DFT results

Crystal	Space group	Case	Functional	Calculated energy gap [eV]
CaPdAl6	P4/mmm	-2.4% biaxial strain in the (001) plane	HISS	0.00